DFT results

At the DFT (PBE) level, ScSnS₂Br (Pnma) shows a unit-cell volume of 534.6 Å³ and a number of formula units Z of 4.

According to r2SCAN+U, Sr₅Mn₃O₈ (F222) has a unit-cell volume (Z = 4) of 947.2 Å³.

According to DFT (r2SCAN), VTl₂F₄ (I4/mmm) has a unit-cell volume (14 atoms) of 238.9 Å³.

According to SCAN+rVV10, PtS (P42/mmc) has a unit-cell volume (4 atoms) of 72.22 Å³ and a volume per atom of 18.06 Å³.

According to MS2, infinite-layer CaCuO₂ has a unit-cell volume of 46.69 Å³ and a number of formula units Z of 1.

At the DFT (LDA) level, wurtzite CdS (P63mc) shows a unit-cell volume of 94.72 Å³ and a number of atoms in the cell of 4.

According to hybrid DFT (HSE06), antiperovskite Ca3SnO (Pm-3m) has a unit-cell volume of 112.8 Å³, a number of atoms in the cell of 5 and a volume per atom of 22.57 Å³.

According to PET-OMAD-S (machine-learned potential), SbIn₂P₃ (P6̄m2) has a unit-cell volume of 126.7 Å³, a number of formula units Z of 1 and a volume per atom of 21.12 Å³.

At the SG4 level, W3Ta8Mo (Immm) shows a unit-cell volume of 406.2 Å³ and a number of atoms in the cell of 24.

According to PET-OMat-S+D3(BJ) (machine-learned potential), Hg₅SeTe₄ (Cm) has a unit-cell volume of 679.9 Å³, a number of formula units Z of 2 and a volume per atom of 33.99 Å³.

According to r2SCAN+D3(BJ)-ATM, MgY₃Ga₂ (P4/mmm) has a unit-cell volume of 142.9 Å³ and a number of atoms in the cell of 6.

At the PBE+U level, Y2Zn2MnO7 (P-421m) shows a unit-cell volume of 313.0 Å³, a number of formula units Z of 2 and a volume per atom of 13.04 Å³.

According to r2SCAN+rVV10, HfTi₂N₂ (Immm) has a unit-cell volume (Z = 2) of 122.2 Å³.

At the CHGNet 0.3.0+D3(BJ) (machine-learned potential) level, C₈H₁₀N₂ (P2₁/c) shows a unit-cell volume (Z = 2) of 345.0 Å³.

At the BLYP level, SnSi₂O₆ (C222) shows a unit-cell volume of 303.4 Å³ and a number of formula units Z of 2.

At the PET-OMAD-S (machine-learned potential) level, ScCuAs₂ (P4/nmm) shows a unit-cell volume (8 atoms) of 130.9 Å³.

At the DFT (r2SCAN) level, Ru4FeGa5 (P4/mmm) shows a unit-cell volume of 134.0 Å³ and a number of atoms in the cell of 10.

At the MACE-MPA-0 (machine-learned potential) level, ZrTiV₂N₄ (P2/m) shows a unit-cell volume of 77.80 Å³, a number of formula units Z of 1 and a volume per atom of 9.725 Å³.

According to DFT (PBEsol), SiC (P3m1) has a unit-cell volume of 103.3 Å³ and a number of formula units Z of 5.

According to hybrid DFT (HSE06), CaAu₂In (I4/mmm) has a unit-cell volume (8 atoms) of 172.3 Å³ and a volume per atom of 21.54 Å³.

According to DFT (r2SCAN), Au₃InGaSn (P2₁/m) has a unit-cell volume of 245.0 Å³ and a number of formula units Z of 2.

According to DFT (PBEsol), NaInTiF6 (P312) has a unit-cell volume (Z = 1) of 154.2 Å³.

At the DFT (r2SCAN) level, ordered ZnIn₂Se₃.₅S₀.₅ (R3m) shows a unit-cell volume (hexagonal axes, 42 atoms) of 1027 Å³.

According to DFT (r2SCAN), Li₃OBr (P6₃/mmc) has a unit-cell volume of 157.7 Å³ and a number of formula units Z of 2.